Within MACE-MPA-0 (machine-learned potential), GaInPAs (space group R3m, #160) is found to have a conventional cell volume (hexagonal axes, 12 atoms) of 302.7 Å³. Within PET-MAD-S 1.6 (machine-learned potential), Pb3C2Ge (space group I-4m2) is found to have a conventional cell volume of 275.3 Å³ and a number of atoms in the cell of 12. Within r²SCAN, Al2Ir2Co2FeTi (space group P-4m2, #115) is found to have a conventional cell volume of 104.6 Å³, a number of atoms in the cell of 8 and a volume per atom of 13.07 Å³. Within PET-OMAD-S (machine-learned potential), ordered Mg0.5Zn0.5Te (space group P-4m2, #115) is found to have a conventional cell volume of 122.4 Å³ and a number of atoms in the cell of 4. TiAsPSe6 (space group R3, #146) was studied in r²SCAN, where its conventional cell volume (hexagonal axes, Z = 3) equals 770.9 Å³ and its volume per atom equals 28.55 Å³. spinel Sc2ZnS4 was studied in HSE, where its conventional cell volume equals 1160 Å³ and its number of atoms in the cell equals 56. cubic SrF2 (space group Fm-3m, #225) was studied in vdW-DF-C09, where its conventional cell volume (12 atoms) equals 189.3 Å³. L12 Ir3Sc (space group Pm-3m, #221) was studied in GGA-PBE, where its conventional cell volume equals 61.28 Å³, its number of atoms in the cell equals 4 and its volume per atom equals 15.32 Å³. cubic SnK2Cl6 (space group Fm-3m, #225) was studied in TPSS, where its conventional cell volume equals 1100 Å³, its number of formula units Z equals 4 and its volume per atom equals 30.55 Å³. Within SevenNet-l3i5 (machine-learned potential), PbRuSr2O6 (space group P4/mmm, #123) is found to have a conventional cell volume of 142.3 Å³, a number of atoms in the cell of 10 and a volume per atom of 14.23 Å³. Ga4NiIrSr2 (space group Pm, #6) was studied in PET-OMat-S (machine-learned potential), where its conventional cell volume equals 169.1 Å³ and its number of atoms in the cell equals 8. Within optPBE-vdW, BiCu6AsS8 (space group F-43m, #216) is found to have a conventional cell volume (Z = 4) of 1297 Å³ and a volume per atom of 20.26 Å³. Within SevenNet-l3i5 (machine-learned potential), AlPt2Cd (space group P4/mmm, #123) is found to have a conventional cell volume (Z = 1) of 64.33 Å³ and a volume per atom of 16.08 Å³. GaLaY2N (space group P4/mmm, #123) was studied in PET-MAD-S 1.6 (machine-learned potential), where its conventional cell volume equals 115.8 Å³ and its number of formula units Z equals 1. Within GGA-PBEsol, InNbTi2 (space group Fm-3m, #225) is found to have a conventional cell volume of 278.9 Å³ and a number of atoms in the cell of 16. åkermanite (MgCa2Si2O7) was studied in BLYP, where its conventional cell volume (24 atoms) equals 322.3 Å³.